DFT results

AlRhNpO6 [P42nm] by DFT-r2SCAN => volume of the unit cell 199.8 Å³, number of formula units Z 2, volume per atom 11.10 Å³
SbI3 [P6_3] by r²SCAN+D3(BJ) => volume of the unit cell (8 atoms) 348.3 Å³
V5Si [Cmmm] by DFT-r2SCAN => volume of the unit cell 156.6 Å³, number of formula units Z 2
iodosodalite (Al3Na4Si3O12I) by DFT-r2SCAN => unit cell volume (Z = 2) 730.5 Å³
BaIn(BF4)F2 [P1] by r²SCAN+rVV10 => cell volume V (9 atoms) 138.4 Å³, volume per atom 15.38 Å³
W2Ta2O11 [R-3m] by r²SCAN+rVV10 => unit-cell volume (hexagonal axes) 689.0 Å³, number of formula units Z 3
Ba7Bi2O12 [R32] by r²SCAN+rVV10 => volume of the unit cell (hexagonal axes, 63 atoms) 1175 Å³, volume per atom 18.65 Å³
Se2S [C2] by PET-MAD-S 1.6+D3(BJ) (machine-learned potential) => volume of the conventional unit cell (6 atoms) 163.4 Å³
Sn3Cd2Hf5B6 [R3m] by DFT-r2SCAN => unit-cell volume (hexagonal axes) 744.0 Å³, number of formula units Z 3
Sn2PbCaO6 [Amm2] by DFT-PBE => unit cell volume 273.0 Å³, number of atoms in the cell 20
TiNbS2Se2 [C2/m] by DFT (LDA) => volume of the conventional unit cell 223.7 Å³, number of atoms in the cell 12
Sn2Au3Pd2 [C2/m] by WC => volume of the unit cell (Z = 2) 252.8 Å³
Ta2Zr2CoN6 [Pmmn] by DFT-r2SCAN => volume of the conventional unit cell 241.6 Å³, number of atoms in the cell 22, volume per atom 10.98 Å³
BaLi2SiO4 [I-42m] by MACE-MPA-0 (machine-learned potential) => conventional cell volume 204.8 Å³, number of atoms in the cell 16
TlNaCs2I4 [P2/m] by r²SCAN+rVV10 => cell volume V (Z = 1) 370.0 Å³
Al2AgCuSTe3 [P1] by DFT-r2SCAN => conventional cell volume 211.0 Å³, number of formula units Z 1
SnK2Cl6 [P-3m1] by DFT-PBEsol => unit cell volume 255.6 Å³, number of atoms in the cell 9
PuTl2Te2O8 [P-1] by r²SCAN+rVV10 => volume of the unit cell 459.2 Å³, number of formula units Z 2
Ga2PtTe4 [I4/m] by HSE06+D3 => unit cell volume 375.2 Å³, number of formula units Z 2
Pb2OF2 [P4_2/nmc] by DFT-PBE => unit cell volume (Z = 4) 413.8 Å³, volume per atom 20.69 Å³
GeSiC2 [P3m1] by DFT-PBE => unit cell volume 45.70 Å³, number of atoms in the cell 4
Zn3CuMg [P1] by DFT-PBEsol => volume of the unit cell (Z = 6) 434.1 Å³, volume per atom 14.47 Å³
HfMgCu2O4 [P2/m] by DFT-r2SCAN => cell volume V (Z = 1) 99.76 Å³
Sc2NBr [P6_3/mmc] by DFT-r2SCAN => unit-cell volume 127.9 Å³, number of formula units Z 2